Calculated properties

| crystal | space group | functional | remark | magnetic moment [μB per formula unit] |
|---|---|---|---|---|
| Zr3Mg4 | I4/mmm | r2SCAN+rVV10 | the magnetic order is undecided | 0.99 |
| YLF (YLF) | - | PBE0 | - | 0.00 |
| Mn2Pt5Ge | Pbam | DFT-r2SCAN | - | 0.00 |
| CoLaCsCl6 | C2 | r2SCAN+U+rVV10 | - | 3.00 |
| lithium chromium oxide | Cmcm | PBEsol+U | - | 0.00 |
| osmium hexafluoride | R-3 | DFT-r2SCAN | another spin order may be lower | 2.00 |
| Ca2FeClF6 | P4/mmm | r2SCAN+U | - | 0.00 |
| NaBa2SrCaB3N6 | C2/m | DFT-HSE06 | - | 0.00 |
| V4MgCaO10 | Amm2 | DFT-PBEsol | another spin order may be lower | 4.0 |
| Bi2CoY6 | P-62m | DFT-r2SCAN | - | 3.48 |
| Ag2RbAsO4 | I-42m | DFT-r2SCAN | - | 0.00 |
| CuSi4P3 | Amm2 | DFT-r2SCAN | - | 0.00 |
| CuBS2 | R3c | DFT-r2SCAN | - | 0.00 |
| ZnMg2BiNaTe5 | R3m | rev-vdW-DF2 | - | 0.00 |
| Ru2CoRh | Pmm2 | WC | not the ground state | 0.93 |
| thallium(III) arsenate | I4_1/a | r2SCANh | - | 0.00 |
| PuBa2NaO6 | Fm-3m | DFT-r2SCAN | - | 0.00 |
| VPaO5 | Pbcm | r2SCAN+U | - | 0.00 |
| beta-ReCl4 | P2/c | r2SCAN+rVV10 | - | 0.00 |
| Ag2B4O7 | P-6 | r2SCAN+rVV10 | - | 0.00 |
| TaAmK5P4 | Cc | r2SCAN+rVV10 | - | 7.00 |
| CoNaS2 | C2/c | DFT-r2SCAN | the magnetic order is undecided | 0.00 |
| CsGeIBr2 | Amm2 | r2SCAN+rVV10 | - | 0.00 |
| Cr4GaAgS8 | F-43m | DFT-r2SCAN | - | 0.00 |